DFT results

[r2SCAN+rVV10 with HSE06 band edges] SnSe2 on GeH (remark: unreliable, as it has next to no gap): electron barrier from GeH into SnSe2 = -1.564 eV